Simulation summary

Compound & Space group & Case & Theory & Remark & Result \\
\hline
Bi2Pt3S2 & I213 & holes & r2SCAN + SOC & The undoped crystal's own electrons and holes change the coefficient by 10 μV/K or more up to 10²¹ per cm³ at 300 K, up to 10²¹ at 600 K and up to 10²¹ at 900 K, and the second set's often at heavier doping and lower temperature too. Those values, of which some even have their sign reversed, hang on the overlap, and on giving electrons and holes the same relaxation time. r2SCAN can close a real gap & Seebeck coefficient at 900 K (doping 1e+18 per cm³) -13 μV/K; Seebeck coefficient at 900 K (doping 1e+19 per cm³) -13 μV/K; Seebeck coefficient at 900 K (doping 1e+20 per cm³) -14 μV/K; Seebeck coefficient at 900 K (doping 1e+21 per cm³) -11 μV/K \\
Ge2S3 & Pnma & conduction electrons & r2SCAN + SOC & The undoped crystal's own electrons and holes change the coefficient by 10 μV/K or more up to 10¹⁸ per cm³ at 600 K and up to 10¹⁹ at 900 K, and the second set's often at heavier doping and lower temperature too. Those values hang on the gap, and on giving electrons and holes the same relaxation time. r2SCAN usually makes a gap too narrow. HSE06 gives these bands a gap of 0.99 eV & Seebeck coefficient at 900 K (doping 1e+18 per cm³) -116 μV/K; Seebeck coefficient at 900 K (doping 1e+19 per cm³) -273 μV/K; Seebeck coefficient at 900 K (doping 1e+20 per cm³) -310 μV/K; Seebeck coefficient at 900 K (doping 1e+21 per cm³) -123 μV/K \\
Cd4MgO5 & I4/m & conduction electrons & r2SCAN + SOC & The undoped crystal's own electrons and holes change the coefficient by 10 μV/K or more up to 10¹⁸ per cm³ at 600 K and up to 10¹⁹ at 900 K, and the second set's often at heavier doping and lower temperature too. Those values hang on the gap, and on giving electrons and holes the same relaxation time. r2SCAN usually makes a gap too narrow. HSE06 gives these bands a gap of 1.33 eV & Seebeck coefficient at 900 K (doping 1e+18 per cm³) -194 μV/K; Seebeck coefficient at 900 K (doping 1e+19 per cm³) -203 μV/K; Seebeck coefficient at 900 K (doping 1e+20 per cm³) -84 μV/K \\
MgO2 & Pa-3 & electrons & HSE06 + SOC & - & Seebeck coefficient at 900 K (doping 1e+18 per cm³) -887 μV/K; Seebeck coefficient at 900 K (doping 1e+19 per cm³) -689 μV/K; Seebeck coefficient at 900 K (doping 1e+20 per cm³) -490 μV/K; Seebeck coefficient at 900 K (doping 1e+21 per cm³) -291 μV/K \\